Computed values

We ran DFT (PBE) on Al2C2Ti3W (space group P3m1, #156) and found that its unit-cell volume (8 atoms) is 109.7 Å³.
When Co5Ni (space group P-62m, #189) is calculated with r2SCAN meta-GGA, the unit-cell volume (Z = 1) is 63.60 Å³.